r²SCAN run on Ca4Cu2Al3 (C2/m) finished: interband ε2 at 3 eV = 6.8, interband ε2 at 5 eV = 4.5
r²SCAN run on CuGa4 (Cmmm) finished: interband ε2 at 3 eV = 9.7, interband ε2 at 5 eV = 4.0